DFT results

SrSiAs2O8 in C2/m, no. 12, mobile holes (h⁺) by HSE06 + SOC => Seebeck coefficient (1e+18 cm⁻³ doping, 600 K) 745 μV K⁻¹, Seebeck coefficient (1e+19 cm⁻³ doping, 600 K) 547 μV K⁻¹, Seebeck coefficient (1e+20 cm⁻³ doping, 600 K) 349 μV K⁻¹, Seebeck coefficient (1e+21 cm⁻³ doping, 600 K) 156 μV K⁻¹